r²SCAN+rVV10 gives hexagonal CrSb(10-10) on cubic CrN(100) (remark: this method failed a lab check: work of separation) an interfacial work of separation of 1.01 J m⁻².